Calculations on MnAl6Si2 (P-62m, hexagonal) with r2SCAN (remark: With all its spins parallel, the crystal lies 14 meV per spin above this order in r2SCAN, which is far more than in the model. So its spins don't follow the model, and none of these values can be relied on) yield a Curie–Weiss temperature of 450 K.

With r²SCAN+rVV10, we obtain for Ba2Au4SnSb3 (P-4m2) a density of states at the Fermi energy including spin-orbit interaction of 0.29 per eV per atom.